1. Sc3AlO (Pmmm): GGA-PBEsol cell volume 83.57 Å³, number of atoms in the cell 5
2. AgLi (#123): LDA cell volume 28.34 Å³, number of atoms in the cell 2
3. Ba2CeWO6 (#148): r2SCAN+U cell volume (hexagonal axes) 473.4 Å³, number of formula units Z 3
4. Rh3Si (#123): MACE-MPA-0 (machine-learned potential) cell volume (4 atoms) 53.93 Å³
5. MoSiC2 (#156): r²SCAN cell volume 46.48 Å³, number of formula units Z 1, volume per atom 11.62 Å³
6. Ag5Cd3MnAlGe2Te6Se6 (#1): r2SCAN+rVV10 cell volume 683.8 Å³, number of atoms in the cell 24
7. BaSrZr2O6 (#25): r²SCAN cell volume 145.7 Å³, number of formula units Z 1
8. defect stannite zinc thiogallate: r2SCAN+D4 cell volume 286.2 Å³, number of formula units Z 2
9. Mg2TaAl5 (#139): r²SCAN cell volume 272.0 Å³, number of atoms in the cell 16, volume per atom 17.00 Å³
10. KReF6 (Fm-3m): r²SCAN cell volume (Z = 4) 737.8 Å³
11. Ba2SrSn3O9 (#164): MACE-MPA-0 (machine-learned potential) cell volume (Z = 1) 215.9 Å³
12. Ba3As2Bi (#189): PET-OMAD-S (machine-learned potential) cell volume 455.5 Å³, number of formula units Z 2